Computed values

Cs3U3NpS8 (R-3m) was studied in r2SCAN+rVV10, where its volume equals 31.6 Å³ per atom.